Computed values

| Compound | Symmetry | Theory | Result |
|---|---|---|---|
| Fe2P-type Pt<sub>2</sub>Ge | - | LDA | unit cell volume (9 atoms) 134.0 Å³; volume per atom 14.88 Å³ |
| tetragonal IrPdAs | #129 | r²SCAN | volume of the unit cell (Z = 2) 95.70 Å³ |
| ScTiAg4Al2 | P4/mmm | r²SCAN+rVV10 | volume of the conventional unit cell 134.5 Å³; number of atoms in the cell 8; volume per atom 16.81 Å³ |
| Sr4Zn3Si20 | Pm-3n | r²SCAN | unit cell volume 1101 Å³; number of formula units Z 2 |
| Sr4MgZn3Ge4 | Imm2 | PBEsol | volume of the unit cell (24 atoms) 584.9 Å³; volume per atom 24.37 Å³ |
| rhombohedral Ra<sub>3</sub>Tc<sub>2</sub>O<sub>9</sub> | #166 | r²SCAN | volume of the unit cell (hexagonal axes, 42 atoms) 617.8 Å³ |
| triclinic Bi<sub>12</sub>PdTa<sub>3</sub>O<sub>27</sub>F | #1 | HSE06 | volume of the unit cell 662.2 Å³; number of formula units Z 1 |
| Mn2FeGa | Imm2 | r²SCAN | unit cell volume (Z = 2) 104.1 Å³; volume per atom 13.01 Å³ |
| monoclinic RuIr<sub>3</sub>Si<sub>8</sub> | #12 | PBEsol | unit cell volume 363.8 Å³; number of atoms in the cell 24 |
| tetragonal Ca<sub>2</sub>Ir<sub>3</sub>ZnGe<sub>4</sub> | #115 | r²SCAN | unit cell volume (Z = 1) 182.0 Å³ |
| monoclinic CdAl<sub>4</sub>Sb<sub>3</sub>AsSe | #6 | MACE-MPA-0 (machine-learned potential) | unit cell volume (Z = 2) 567.3 Å³; volume per atom 28.36 Å³ |
| ScZrFeGe2 | C2/m | r²SCAN | conventional cell volume (Z = 4) 336.3 Å³ |
| orthorhombic Y<sub>2</sub>Au<sub>3</sub>Al<sub>5</sub> | #36 | r²SCAN | conventional cell volume 756.8 Å³; number of formula units Z 4 |
| monoclinic AgAu<sub>2</sub>Sc<sub>6</sub>Ga<sub>3</sub>O<sub>15</sub> | #8 | r²SCAN | volume of the unit cell (54 atoms) 662.6 Å³ |
| NaAgLu2O4 | I-4m2 | PBEsol | conventional cell volume (16 atoms) 206.3 Å³ |
| hexagonal MgTiTe<sub>2</sub> | #194 | PET-OMat-S (machine-learned potential) | conventional cell volume (Z = 2) 192.9 Å³ |